DFT results

crystal  symmetry  system  theory  result
In2CrVO6  R3  at 600 K  r²SCAN+U  lattice heat conductivity 4.9 W m⁻¹ K⁻¹; lattice thermal conductivity κ_l in the absence of isotopic disorder 4.9 W m⁻¹ K⁻¹; κ_lat (grain size 100 nm) 3.6 W m⁻¹ K⁻¹; phonon thermal diffusivity 1.4 mm²/s; C_V 3.45 MJ/(m³ K); heat-capacity-weighted anharmonic phonon linewidth as a percentage of frequency 3.8
rhombohedral Y8NSe4S3  No. 166  -  r²SCAN  S quadrupolar coupling constant C_Q (absolute value) 1.80 MHz; S NQR frequency ν_NQR (highest line) 0.957 MHz
tetragonal Zr-Cu compound Zr5Cu3  No. 123  -  GGA-PBEsol  electronic density of states near the Fermi level (within about 0.2 eV) 0.790 states/eV per atom
monoclinic strontium plutonium hafnium arsenide Sr3Pu2HfAs6  No. 12  -  r²SCAN+rVV10  plutonium 6d occupation number per atom 2.5; plutonium 5f occupation number per atom 5.1; DOS-weighted average of E − E_VBM over occupied Pu 5f states -1.43 eV; hafnium 5d occupation number per atom 2.7; arsenic 4s occupation number per atom 1.6; DOS-weighted average of E − E_VBM over occupied As 4s states -9.80 eV